Computed values

Formula, Space group, Case, Theory, Result
Mn3Al10(10-11) surface, P63/mmc, Mn2Al termination above 3 Al, r2SCAN meta-GGA, workfunction 4.07 eV
Mg2Ir3Sn, P-3m1, -, r2SCAN meta-GGA, ρ × λ (worst axis) 17.7 ×10⁻¹⁶ Ω m²
SrAu2Sn2, P21/m, -, r2SCAN meta-GGA, mean atomic volume 25.2 Å³ per atom
CsCo2P2, I4/mmm, -, r2SCAN meta-GGA, real permittivity ε′ at 633 nm 5.7; absorptive part ε2 of the complex permittivity for 633 nm light 18